{"formula": "perovskite sodium manganese trifluoride", "xc": "HSE06", "cell volume V (20 atoms) [Å³]": 256.8}
{"formula": "Rb2MnP2O7", "sg": "Cm, monoclinic", "xc": "r²SCAN+U", "conventional cell volume (24 atoms) [Å³]": 439.9, "volume per atom [Å³]": 18.33}